| formula | symmetry | method | result |
|---|---|---|---|
| InPt6Sb | P4/mmm, tetragonal | r²SCAN | DOS at EF with SOC 0.41 per eV per atom |
| Hf2Pd3Zr | Cmmm, orthorhombic | r²SCAN | DOS at EF with SOC 0.86 per eV per atom |
| Ba2CeP4Pa | P2/m, monoclinic | r2SCAN+rVV10 | DOS at EF with SOC 0.51 per eV per atom |
| La5S2Te5 | C2/m, monoclinic | r2SCAN+rVV10 | DOS at EF with SOC 0.18 per eV per atom |
| Pd2PuSi2 | I4/mmm, tetragonal | r²SCAN | DOS at EF with SOC 0.67 per eV per atom |
| AlCa2Sn | P21/m, monoclinic | r²SCAN | DOS at EF with SOC 0.39 per eV per atom |
| Pt4Si4Y3 | Immm, orthorhombic | r²SCAN | DOS at EF with SOC 0.56 per eV per atom; cohesion energy calculated with SO coupling 5.89 eV atom⁻¹ |
| GaHf2Ru5Si2 | P4/mbm, tetragonal | r²SCAN | DOS at EF with SOC 0.30 per eV per atom |
| As3P2Sc6Te | C2/m, monoclinic | r²SCAN | DOS at EF with SOC 0.19 per eV per atom |
| Ag4AuSb | Pm, monoclinic | r²SCAN | DOS at EF with SOC 0.27 per eV per atom |
| Au3LaPd9 | C2/m, monoclinic | r²SCAN | DOS at EF with SOC 0.86 per eV per atom |
| Hf10Si7 | P-31m | r²SCAN | DOS at EF with SOC 0.42 per eV per atom; cohesion energy calculated with SO coupling 6.22 eV atom⁻¹ |
| AlNiYb | P-62m, hexagonal | r²SCAN | DOS at EF with SOC 1.69 per eV per atom |
| AuCu9Pd2 | P4/mmm, tetragonal | r²SCAN | DOS at EF with SOC 0.29 per eV per atom |
| As4Sn3 | C2/m, monoclinic | r2SCAN+rVV10 | DOS at EF with SOC 0.31 per eV per atom |
| Nb5OPt3 | P63/mcm, hexagonal | r²SCAN | DOS at EF with SOC 0.68 per eV per atom; cohesion energy calculated with SO coupling 6.53 eV atom⁻¹ |